DFT results

PET-OMat-S (machine-learned potential) gives C2Hf4SSi (space group P-6m2) a cell volume V of 122.5 Å³ and a number of formula units Z of 1. r2SCAN gives Al3Hf6Sc2Y (space group P4/mmm) a cell volume of 251.9 Å³ and a number of formula units Z of 1. PBEsol predicts that Ge6SSe2Te3 (space group C2/m) has a cell volume of 554.7 Å³ and a number of formula units Z of 2. r²SCAN+U gives CrCuO7V (space group P1) a unit-cell volume of 133.3 Å³, a number of formula units Z of 1 and a volume per atom of 13.33 Å³. r2SCAN gives Ca4IrO6 (space group R-3c) a unit cell volume (hexagonal axes, Z = 6) of 839.5 Å³ and a volume per atom of 12.72 Å³. r2SCAN predicts that Ba2PtSn (space group Amm2) has a cell volume (8 atoms) of 283.2 Å³. PBEsol gives CuNi3Pt4 (space group P4/mmm) a unit cell volume (Z = 1) of 103.5 Å³. SevenNet-0 (machine-learned potential) predicts that RuTi3W2 (space group P4/mmm) has a cell volume V of 92.65 Å³ and a number of formula units Z of 1. LDA predicts that cubic double perovskite lead magnesium tungstate has a unit-cell volume of 489.1 Å³, a number of formula units Z of 4 and a volume per atom of 12.23 Å³. r2SCAN predicts that Fe5RhPd4 (space group P4/mmm) has a cell volume (10 atoms) of 136.9 Å³. PET-OMat-S (machine-learned potential) gives Fe3CoNi2 (space group Pmmm) a volume of the unit cell of 67.31 Å³ and a number of formula units Z of 1. PBEsol predicts that In5GaSb3As3 (space group Cm) has a unit cell volume of 728.4 Å³ and a number of atoms in the cell of 24. r2SCAN predicts that GeSrTe2 (space group P4/mmm) has a unit-cell volume of 131.7 Å³ and a number of atoms in the cell of 4. r²SCAN+rVV10 predicts that BiCl (space group C2/m) has a volume of the unit cell (16 atoms) of 498.9 Å³. MS-PBEl gives BaWF6 (space group Fm-3m) a unit cell volume (32 atoms) of 776.4 Å³. revTPSS predicts that GePd6Sr2 (space group C2/m) has a cell volume V (Z = 2) of 335.5 Å³. r²SCAN+rVV10 gives InF3 (space group R-3c) a volume of the unit cell (hexagonal axes) of 335.0 Å³, a number of formula units Z of 6 and a volume per atom of 13.96 Å³. r2SCAN predicts that strontium pyrophosphate (space group C2/m) has a volume of the conventional unit cell (22 atoms) of 324.3 Å³ and a volume per atom of 14.74 Å³. r2SCAN gives yttrium pyrogermanate (space group C2/m) a unit-cell volume (22 atoms) of 310.1 Å³. r²SCAN+rVV10 predicts that Br8Ca3Rb2 (space group C2/m) has a unit cell volume of 978.1 Å³, a number of formula units Z of 2 and a volume per atom of 37.62 Å³. HSEsol predicts that barium manganite (space group P63mc) has a cell volume V of 131.4 Å³ and a number of atoms in the cell of 10. SevenNet-0 (machine-learned potential) predicts that Bi2CF2 (space group P-3m1) has a conventional cell volume of 89.22 Å³ and a number of atoms in the cell of 5. r2SCAN predicts that cubic yttrium oxide has a volume of the conventional unit cell of 1195 Å³ and a number of formula units Z of 16. r²SCAN+rVV10 gives K2SnCl4·H2O (space group Pnma) a cell volume of 860.8 Å³ and a number of formula units Z of 4. MACE-MPA-0 (machine-learned potential) gives SnGeSb2Se5 (space group Cm) a conventional cell volume of 520.9 Å³ and a number of formula units Z of 2. r²SCAN+U gives CoFeNa2O4 (space group R-3m) a unit-cell volume (hexagonal axes, Z = 3) of 251.8 Å³ and a volume per atom of 10.49 Å³. r²SCAN+rVV10 predicts that AuNaTe (space group P63/mmc) has a volume of the unit cell of 154.2 Å³, a number of formula units Z of 2 and a volume per atom of 25.70 Å³. r2SCAN predicts that Li5Fe4As4 (space group P4mm) has a unit cell volume (13 atoms) of 201.2 Å³. r2SCAN predicts that Ac3NbO6Cl3 (space group P21/m) has a volume of the conventional unit cell of 464.6 Å³ and a number of atoms in the cell of 26. r2SCAN gives InLa3Mg3Pt2 (space group P-62m) a unit-cell volume (9 atoms) of 223.1 Å³. PBEsol gives rock-salt lithium hydride a unit cell volume of 63.04 Å³ and a number of formula units Z of 4. optB86b-vdW predicts that GeTi3Y (space group I4/mmm) has a cell volume V of 383.4 Å³ and a number of formula units Z of 4.